Simulation summary

HSE06 hybrid DFT run on As₄Ga₂HgSi (I4̄2m, #121), temperature: 300, grain: 50 finished: HSE06 lattice thermal conductivity κ_lat in the c direction at 300 K from the phonon Boltzmann equation = 7.50 W m-1 K-1, proportion of κ_lat remaining with grain-boundary scattering in 50 nm grains at 300 K (HSE06 hybrid functional) = 37 %
HSE06 hybrid DFT run on scheelite-type LuVO4 (I41/a), temperature: 300 finished: HSE06 lattice thermal conductivity κ_lat in the c direction at 300 K from the phonon Boltzmann equation = 4.57 W m-1 K-1 [observed: LuVO4 (I41/amd): thermal conductivity 8 W/(m K) (single crystal, along c, undoped, approximate literature average)]